Simulation summary

| Formula | Symmetry | Functional | Spectral reflectance R(λ) at 450 nm [%] | Spectral reflectance R(λ) at 550 nm [%] | Spectral reflectance R(λ) at 633 nm [%] | Spectral reflectance R(λ) at 650 nm [%] |
|---|---|---|---|---|---|---|
| Sr₁₂Ag₆Al | Im3̄, cubic | r²SCAN | 57 | 58 | 59 | 58 |
| CoRh₃ | P6̄m2, hexagonal | r²SCAN | 73 | 74 | 76 | 75 |
| Na₃Sn₄Cl₁₂ | Im3̄, cubic | r2SCAN+rVV10 | 16 | 12 | 10 | 10 |
| Zr₂ZnSb₃ | P4̄m2, tetragonal | r²SCAN | 46 | 40 | 43 | 44 |
| Ag₆SiO₄(SeO₄) | I4₁/amd, tetragonal | r²SCAN | 19 | 20 | 18 | 18 |
| AgPd4Se8 | F-43m | r²SCAN | 49 | 52 | 53 | 52 |
| La₂Pd₂Se | R3̄m, rhombohedral | r2SCAN+rVV10 | 37 | 37 | 40 | 42 |
| Sc₆Sn₂Si | P6̄2m, hexagonal | r²SCAN | 47 | 48 | 49 | 49 |